Calculated properties

PdBiSb (F-43m, #216)
functional: r2SCAN+rVV10
energy of formation: -0.23 eV per atom

CuRu3O12 (R3c, #161)
functional: r2SCAN+U
site moments (Cu): -0.12 μB
site moments (Ru): 0.15 μB

Na3Li2RuO4 (C2)
functional: DFT-r2SCAN
remark: doubtful: the cell and its end members may not have kept one structure
energy of mixing from Li5RuO4 and Na5RuO4 in the C2/m structure: 61.72 meV/atom

SrPdGa2 (Cmcm)
functional: DFT-r2SCAN
bulk modulus: 57 GPa

C10H22N2O4Zn (C2/c)
functional: r2SCAN+rVV10 shifted to the HSE06 gap
refractive index at long wavelengths: 1.58
electronic permittivity: 2.49
refractive index at 589 nm: 1.59
birefringence at long wavelengths: 0.055
birefringence at 589 nm: 0.058
Abbe number: 65

Zn3BeTe4 (I-42m), interstitial H
functional: r2SCAN+rVV10 with HSE06 band edges
transition level above valence band (+1/-1): 0.84 eV
transition level below conduction band (+1/-1): 1.94 eV

IrRhPt10 (I4/mmm, #139), at a pressure of 3 GPa
functional: SevenNet-0 (machine-learned potential)
lowest optical phonon at the zone centre (negative if imaginary): 43.36 cm⁻¹

NbP (I4_1md, #109)
functional: DFT-r2SCAN
mean absorption of a small sphere in water from 400 to 700 nm: 10.5 μm² per μm³

Cu3ScAl2O6 (C2/m, #12)
functional: DFT (LDA)
calculated band gap: 2.22 eV

Ba3Ru2IrO9 (R-3m, #166)
functional: DFT-r2SCAN
field gradient Vzz (Ru): 1.08 ×10²¹ V/m²
field gradient's asymmetry (Ru): 0.00
quadrupole coupling size (Ru): 12.0 MHz
highest NQR line (Ru): 3.60 MHz

cinnabar-type HgSe (P3221), electrons
functional: r2SCAN with spin–orbit coupling
remark: The undoped crystal's own electrons and holes change the coefficient by 10 μV/K or more up to 10¹⁸ per cm³ at 900 K, and the second set's often at heavier doping and lower temperature too. Those values hang on the gap, and on giving electrons and holes the same relaxation time. r2SCAN usually makes a gap too narrow. HSE06 gives these bands a gap of 1.40 eV
highest power factor over relaxation time (with a coefficient of at least 100 microvolt per K, 300 K): 3.6 ×10¹⁰ W/(m K² s)
highest power factor over relaxation time (with a coefficient of at least 100 microvolt per K, 600 K): 9.5 ×10¹⁰ W/(m K² s)

Er2Mg (I4/mmm)
functional: DFT-r2SCAN
shear modulus: 25.3 GPa
Young's modulus: 63.9 GPa
Poisson ratio: 0.26
density: 7.00 g/cm³
hydrostatic bulk modulus: 44.2 GPa
universal anisotropy index: 3.1

Pb3Zn3V2TeO14 (P321, #150)
functional: DFT-HSE06
calculated band gap: 4.31 eV
lab value: band gap 3.68 eV (trigonal)

SrNiTeO6 (P312, #149)
functional: r2SCAN+rVV10
density: 5.23 g/cm³
energy above competing phases: -45 meV/atom
cohesive energy: 4.65 eV/atom

Li4SrP3 (I4/mmm)
functional: derived from ABINIT (r2SCAN) and from the RPA on the volume (on r2SCAN's orbitals)
shrinkage by the RPA: 1.5 %

LaSc4P4As (Imm2, #44)
functional: DFT-r2SCAN
mean distance from Sc to its 6 nearest neighbours: 2.737 Å

Ag2CdSiTe3S (Cm, #8)
functional: r2SCAN+rVV10
electrons per atom (filled shells, Ag 4d): 9.9
band centre from the valence band top (filled shells, Ag 4d): -3.95 eV
electrons per atom (filled shells, Cd 4d): 10
band centre from the valence band top (filled shells, Cd 4d): -8.97 eV
electrons per atom (filled shells, Si 3p): 2.4
electrons per atom (filled shells, Te 5s): 1.8

Co2Mn3O8 (Pmn2_1, #31)
functional: DFT-HSE06
energy of formation: -1.66 eV per atom

BaCoIrGe2 (I-4m2, #119)
functional: DFT-r2SCAN
log moment slope with log volume: 14.8
hydrostatic bulk modulus: 63.7 GPa

P4/mbm Hf3Ge2(100) on F-43m BeS(110)
functional: r2SCAN+rVV10
remark: this method failed a lab check: work of separation
work of separation: 1.20 J/m²

C14H14BrNO4 (P2_1, #4)
functional: r2SCAN+rVV10
calculated band gap: 2.41 eV

AgNi(SO4)2 (C2/m)
functional: DFT-HSE06
calculated band gap: 1.31 eV

HfP2S6 (R3), at 600 K
functional: r2SCAN+rVV10
median speed (heat carriers along the worst direction): 1.5 km/s
median lifetime (heat carriers along the worst direction): 25 ps

SrNb2V2O11 (Cm, #8)
functional: DFT-r2SCAN
energy of formation: -2.87 eV per atom

Hf3NiRhAuAl3 (P-6, #174)
functional: DFT-r2SCAN
energy of formation: -0.77 eV per atom

CaO2(010) surface (Pna2_1, #33), 7.2-Å-thick slab
functional: DFT-PBEsol
surface ionization energy: 4.22 eV

1T-VS2, scheme: MBD-FI, parts: layers
functional: HSE06+TS (on r2SCAN+rVV10's structures)
exfoliation energy in HSE06+TS: 35.9 meV/Å²

Y5Bi4S (I4/m, #87)
functional: r2SCAN+rVV10
states at the Fermi level per eV per atom of its element (Y 4d): 0.38
states at the Fermi level per eV per atom of its element (Bi 6s): 0.002
states at the Fermi level per eV per atom of its element (Bi 6p): 0.080
states at the Fermi level per eV per atom of its element (S 3p): 0.028

Ta3Mo13 (Amm2, #38)
functional: DFT-r2SCAN
permittivity at 633 nm (ε1): -0.62
permittivity at 633 nm (ε2): 30

Sr2ScPaO6 (P2_1/c, #14)
functional: DFT-r2SCAN
mean Bader basin volume (Sr): 16.7 Å³
mean Bader basin volume (Sc): 8.4 Å³
mean Bader basin volume (Pa): 15.3 Å³
mean Bader basin volume (O): 14.7 Å³

InGaZnO4 (P2/m, #10), Al-vacancy pair (Al_Ga–V_O), ordered alloy
functional: DFT-HSE06
transition level above valence band (+2/0): 2.54 eV
transition level below conduction band (+2/0): 0.44 eV

cubic BN, S-vacancy pair (S_N–V_B)
functional: DFT-HSE06
remark: shallow levels aren't counted
highest stable charge: 1 e
lowest stable charge: -2 e